Calculated properties

r2SCAN predicts that VMnAl [P4/nmm, tetragonal] has an absorption of a small sphere in water (400 to 700 nm) of 9.5 μm²/μm³ and an absorption of a small sphere in water (700 to 1350 nm) of 4.6 μm²/μm³.
r2SCAN+rVV10 with HSE06 band edges predicts that a film of NdBO3 (101) on ZnO (10-10) (remark: 4f levels left out) has a valence offset (film less substrate) of -0.150 eV and a conduction offset (film less substrate) of 3.75 eV.